Simulation summary

When orthorhombic AlBi2Se4 (space group Pbam) is calculated with MACE-MPA-0 (machine-learned potential), the conventional cell volume is 378.4 Å³, the number of formula units Z is 2 and the volume per atom is 27.03 Å³.